Simulation summary

| Crystal | Symmetry | Case | Functional | Share of the lattice thermal conductivity that is tunnelling between modes at 300 K by the Boltzmann equation in a learned potential [%] | Share of the heat-carrying phonons' scattering that is by four-phonon collisions at 300 K by the Boltzmann equation in a learned potential [%] | Free path beyond which half of the heat is carried at 300 K by the Boltzmann equation in a learned potential [nm] | Lattice thermal conductivity along a at 300 K by the Boltzmann equation in a learned potential [W/(m K)] | Lattice thermal conductivity along b at 300 K by the Boltzmann equation in a learned potential [W/(m K)] | Lattice thermal conductivity along c at 300 K by the Boltzmann equation in a learned potential [W/(m K)] | expt. |
|---|---|---|---|---|---|---|---|---|---|---|
| HfSi2O6 | C2/c | temperature: 300, grain: 20 | Boltzmann equation in PET-MAD, on a structure that the potential relaxed and DFT didn't | 3.54 | 13.2 | 34.8 | 6.69 | 7.31 | 12.00 | - |
| orthorhombic RaPtO3 | No. 62 | temperature: 300 | Boltzmann equation in PET-MAD, on a structure that the potential relaxed and DFT didn't | 2.28 | 8.6 | 24.8 | 20.92 | 2.60 | 2.67 | - |
| Be2PH | Pm | temperature: 300, grain: 20 | Boltzmann equation in PET-MAD, on a structure that the potential relaxed and DFT didn't | 0.39 | 3.9 | 83.1 | 28.67 | 37.39 | 24.00 | - |
| ZnGeAs2 | P-4m2 | temperature: 300 | Boltzmann equation in PET-MAD, on a structure that the potential relaxed and DFT didn't | 0.22 | 9.7 | 156.4 | 28.26 | 28.26 | 24.08 | ZnGeAs2 (I-42d): thermal conductivity = 0.11 W/(cm K) (300 K); ZnGeAs2 (chalcopyrite, I-42d): thermal conductivity = 0.114 W/(cm K) |
| cubic Sc3GaO6 | No. 206 | temperature: 300 | Boltzmann equation in PET-MAD, on a structure that the potential relaxed and DFT didn't | 18.00 | 3.0 | 32.7 | 6.14 | 6.14 | 6.14 | - |
| orthorhombic CuPd3O4 | No. 53 | temperature: 300 | Boltzmann equation in PET-MAD, on a structure that the potential relaxed and DFT didn't | 0.94 | 7.1 | 107.7 | 38.13 | 31.09 | 40.01 | - |
| tetragonal Ag2ZnSiSe4 | No. 82 | temperature: 300, grain: 20 | Boltzmann equation in PET-MAD, on a structure that the potential relaxed and DFT didn't | 25.94 | 30.2 | 4.0 | 0.58 | 0.58 | 0.44 | - |
| Ca2Lu3In3Se8 | R-3m | temperature: 300 | Boltzmann equation in PET-MAD, on a structure that the potential relaxed and DFT didn't | 17.05 | 16.3 | 17.5 | 1.37 | 1.37 | 1.26 | - |